First-principles data

| crystal | case | theory | remark | result |
|---|---|---|---|---|
| amorphous HfO2 | Eu on Hf's site, mean over sites | HSE06 hybrid DFT | this method missed its lab check; a learned potential made the glass | vertical level above valence band (charge 0 to -1) 2.66 eV; vertical level below conduction band (charge 0 to -1) 3.00 eV; vertical level above valence band (charge -1 to -2) 5.27 eV; vertical level below conduction band (charge -1 to -2) 0.39 eV; vertical level above valence band (charge -2 to -1) 3.16 eV; vertical level below conduction band (charge -2 to -1) 2.49 eV |
| melt-quenched amorphous Al25Hf12.5O62.5 | vanadium at the hafnium position, averaged over sites | HSE06 hybrid DFT | this method missed its lab check; a learned potential made the glass | vertical level above valence band (charge +1 to 0) 3.36 eV; vertical level below conduction band (charge +1 to 0) 2.37 eV; vertical level above valence band (charge 0 to +1) 0.49 eV; vertical level below conduction band (charge 0 to +1) 5.24 eV; vertical level above valence band (charge 0 to -1) 4.29 eV; vertical level below conduction band (charge 0 to -1) 1.44 eV |
| melt-quenched amorphous O66.67Ti33.33 | C_i, averaged over sites | HSE06 hybrid DFT | this method missed its lab check; a learned potential made the glass; only 3 of 6 sites gave a value | vertical level above valence band (charge +3 to +4) 1.52 eV; vertical level below conduction band (charge +3 to +4) 2.72 eV |
| amorphous Sc2O3 | interstitial F, mean over sites | HSE06 hybrid DFT | this method missed its lab check; a learned potential made the glass; only 1 of 6 sites gave a value | vertical level above valence band (charge -1 to 0) 0.11 eV; vertical level below conduction band (charge -1 to 0) 5.40 eV |
| melt-quenched amorphous Si0.4286N0.5714 | H_N, averaged over sites | HSE06 hybrid DFT | this method missed its lab check in oxides; a learned potential made the glass | vertical level above valence band (charge +1 to +2) 0.22 eV; vertical level below conduction band (charge +1 to +2) 4.02 eV; vertical level above valence band (charge +1 to 0) 2.94 eV; vertical level below conduction band (charge +1 to 0) 1.29 eV |
| melt-quenched amorphous Al40O60 | Ge_Al, averaged over sites | HSE06 hybrid DFT | this method missed its lab check; a learned potential made the glass | vertical level above valence band (charge +1 to 0) 5.47 eV; vertical level below conduction band (charge +1 to 0) 0.01 eV; vertical level above valence band (charge 0 to +1) 1.70 eV; vertical level below conduction band (charge 0 to +1) 3.76 eV; vertical level above valence band (charge 0 to -1) 5.26 eV; vertical level below conduction band (charge 0 to -1) 0.21 eV |
| melt-quenched amorphous O66.67Te33.33 | F_O, averaged over sites | HSE06 hybrid DFT | this method missed its lab check; a learned potential made the glass | vertical level above valence band (charge 0 to +1) 0.45 eV; vertical level below conduction band (charge 0 to +1) 3.47 eV; vertical level above valence band (charge 0 to -1) 3.22 eV; vertical level below conduction band (charge 0 to -1) 0.70 eV |
| melt-quenched amorphous O66.67Si33.33 | Nb_Si, averaged over sites | HSE06 hybrid DFT | this method missed its lab check; a learned potential made the glass; HSE06 spreads holes too much in silica | vertical level above valence band (charge +1 to 0) 5.61 eV; vertical level below conduction band (charge +1 to 0) 1.88 eV; vertical level above valence band (charge 0 to +1) 2.84 eV; vertical level below conduction band (charge 0 to +1) 4.65 eV; vertical level above valence band (charge -1 to 0) 4.20 eV; vertical level below conduction band (charge -1 to 0) 3.30 eV |